First-principles data

With r2SCAN, we obtain for InBPSb in R3m a mean atomic volume of 21.5 Å³/atom. With r2SCAN, we obtain for Mg₃Mn₄S₈ in C2/m a mean atomic volume of 18.1 Å³/atom. Calculations on Hf₂N in P-3m1 with r2SCAN yield a mean atomic volume of 15.5 Å³/atom. Calculations on Zr₄Rh₄BiSb₃ in P-43m with LDA yield a mean atomic volume of 20.5 Å³/atom.